[HSE06] Li2U2ZrS6 [C2/m]: computed least direct gap = 0.31 eV
[HSE06] RaAl12O19 (radium aluminum oxide) [P6_3mc]: computed least direct gap = 6.55 eV, computed band gap with spin-orbit coupling = 6.16 eV
[HSE06] Tc2O5F4 [P21/c]: computed least direct gap = 3.52 eV, computed band gap with spin-orbit coupling = 3.45 eV
[HSE06] SrCu2O4 (strontium copper oxide) [I4_1/a]: computed least direct gap = 2.31 eV, computed band gap with spin-orbit coupling = 2.31 eV